[r2SCAN meta-GGA] ThTcCoSi2 (Cccm, No. 66), (310) surface: surface energy σ = 1.81 J/m^2
[r2SCAN meta-GGA] Sn3O4 (P21/c, No. 14), (100) surface: surface energy σ = 0.08 J/m^2
[r2SCAN meta-GGA] MoMn3B4 (Pm), (012) surface: surface energy σ = 2.54 J/m^2
[r2SCAN+rVV10] Ga3OCl5 (P21/c, No. 14), (011) surface: surface energy σ = 0.12 J/m^2
[r2SCAN+rVV10] ordered CdTe0.5Se0.5 (P-4m2, No. 115), (112) surface, Cd termination above CdTeSe: surface energy σ = 0.40 J/m^2
[DFT (PBEsol)] CdZn2S3 (Imm2, No. 44), (100) surface, slab thickness = 9.7 Å: surface energy σ = 0.48 J/m^2
[r2SCAN+rVV10] Pb2Te3 (C2/c), (10-1) surface: surface energy σ = 0.31 J/m^2
[r2SCAN meta-GGA] Pt5B2 (C2/c), (20-1) surface: surface energy σ = 1.47 J/m^2
[r2SCAN meta-GGA] wurtzite GaP, (11-20) surface, GaP termination above GaP: surface energy σ = 0.80 J/m^2 [experiment: GaP (zinc-blende, F-43m): surface energy = 1.9 J/m² ((110) face)]
[r2SCAN meta-GGA] PtAlSi (F-43m), (110) surface: surface energy σ = 1.53 J/m^2
[r2SCAN+rVV10] Ga2GeTe2 (P3m1, No. 156), (11-20) surface: surface energy σ = 0.78 J/m^2
[r2SCAN meta-GGA] Au3SbS3 (R3c, No. 161), (11-20) surface: surface energy σ = 0.39 J/m^2
[r2SCAN meta-GGA] PdSO4 (C2/c, No. 15), (001) surface, a half-occupied layer of Pd termination above O: surface energy σ = 0.56 J/m^2
[r2SCAN meta-GGA] Be3AlN3 (R3m), (11-26) surface (remark: may be polar): surface energy σ = 2.10 J/m^2
[r2SCAN meta-GGA] Ti3GeN (Cmcm, No. 63), (130) surface, Ge termination above 3 Ti: surface energy σ = 1.71 J/m^2
[r2SCAN meta-GGA] TaSbO4 (P-1, No. 2), (001) surface: surface energy σ = 0.65 J/m^2
[r2SCAN meta-GGA] NaLa2OsO6 (P21/c), (010) surface, ending in O over O: surface energy σ = 1.26 J/m^2
[vdW-DF2] Ni4Zn (I4/m), (110) surface, 3.9 Å film (remark: doubtful: it includes the strain energy of another functional's geometry): surface energy σ = 2.03 J/m^2
[r2SCAN meta-GGA] NbPd (P4/mmm, No. 123), (101) surface, slab thickness = 13.8 Å: surface energy σ = 2.10 J/m^2
[r2SCAN meta-GGA] Li3Ti3Ta5Ir8Si8 (Amm2, No. 38), (102) surface (remark: may be polar): surface energy σ = 2.05 J/m^2
[r2SCAN meta-GGA] InSe (I4/mmm), (001) surface, ending in In over Se: surface energy σ = 0.49 J/m^2
[r2SCAN meta-GGA] Rh8Pd (I4/mmm, No. 139), (100) surface: surface energy σ = 2.48 J/m^2
[r2SCAN meta-GGA] LuCu6Ta7O22 (C2, No. 5), (11-1) surface: surface energy σ = 1.01 J/m^2
[r2SCAN meta-GGA] CuGaCr4Se8 (F-43m, No. 216), (210) surface: surface energy σ = 0.71 J/m^2
[r2SCAN meta-GGA] Mn2FeTaO6 (R3), (01-15) surface (remark: may be polar): surface energy σ = 1.22 J/m^2
[HSE06 hybrid DFT] clinopyroxene NaFeGe2O6, (110) surface, slab thickness = 13.1 Å (remark: not the ground state): surface energy σ = 0.58 J/m^2
[r2SCAN meta-GGA] Ho3Ag4Sn4 (Immm, No. 71), (100) surface, Ho3Ag4Sn4 termination above Ho3Ag4Sn4: surface energy σ = 1.21 J/m^2
[r2SCAN+U+rVV10] Ba2V3O9 (P21, No. 4), (110) surface (remark: may be polar): surface energy σ = 0.84 J/m^2
[r2SCAN meta-GGA] Zr2CuSi4 (Cmcm, No. 63), (021) surface: surface energy σ = 1.82 J/m^2
[r2SCAN meta-GGA] BaPtP (P213, No. 198), (100) surface, P termination above BaPt: surface energy σ = 0.77 J/m^2
[r2SCAN meta-GGA] rock-salt TiC (Fm-3m), (110) surface, ending in half a plane of TiC over TiC: surface energy σ = 2.83 J/m^2 [experiment: TiC (Fm-3m): mean surface energy = 1.19 J/m² (face)]
[r2SCAN meta-GGA] LaCr2Si2C (P4/mmm), (100) surface, ending in half a plane of CrSi2 over LaCrC: surface energy σ = 1.56 J/m^2